Computed values

According to DFT-r2SCAN, MgCaBaTe3 (space group Cmcm, orthorhombic) has a cell volume V (24 atoms) of 839.3 Å³. According to r²SCAN+D3(BJ), C3Cl3BrN2S3 (space group P21/m) has a cell volume V (Z = 2) of 513.6 Å³ and a volume per atom of 21.40 Å³.